magnesium vanadium oxide (MgV4O9) [P4/n] | r²SCAN+U | gap slope with pressure: -14.9 meV/GPa | theoretical gap slope with log volume: 1.11 eV | theoretical least direct gap slope with log volume: 1.01 eV | log moment slope with log volume: 0.19 | hydrostatic bulk modulus: 74.9 GPa
CsCl-type RbI [Pm-3m] | r²SCAN+rVV10 | gap slope with pressure: 213 meV/GPa | theoretical gap slope with log volume: -3.33 eV | theoretical least direct gap slope with log volume: -3.57 eV | hydrostatic bulk modulus: 15.6 GPa; vs observed: bulk modulus 10.1 GPa (CsCl structure, high-pressure phase, equation-of-state fit extrapolated to zero pressure, high-pressure X-ray diffraction); RbI (NaCl structure, Fm-3m): pressure slope of the gap 197 meV/GPa (from exciton energy shift)